DFT results

r2SCAN+U+rVV10 gives Ni$_2$(TeO$_3$)Cl$_2$ [No. 11] a total magnetic moment per atom of 0.00 μB per atom.
HSE06 gives holes in TmMgSn [I4/mmm] a S at carrier concentration 1e+18 cm⁻³ and T = 600 K of -1 uV/K, a S at carrier concentration 1e+19 cm⁻³ and T = 600 K of -1 uV/K, a S at carrier concentration 1e+20 cm⁻³ and T = 600 K of -1 uV/K and a S at carrier concentration 1e+21 cm⁻³ and T = 600 K of 1 uV/K.
r2SCAN + SOC predicts that hole transport in MgGa$_2$SiN$_4$ [No. 121] has a S at carrier concentration 1e+18 cm⁻³ and T = 600 K of 765 uV/K, a S at carrier concentration 1e+19 cm⁻³ and T = 600 K of 567 uV/K, a S at carrier concentration 1e+20 cm⁻³ and T = 600 K of 375 uV/K and a S at carrier concentration 1e+21 cm⁻³ and T = 600 K of 210 uV/K.
r2SCAN predicts that MoRh$_2$Zn intermetallic [No. 123] has a V/N of 13.9 A^3/atom.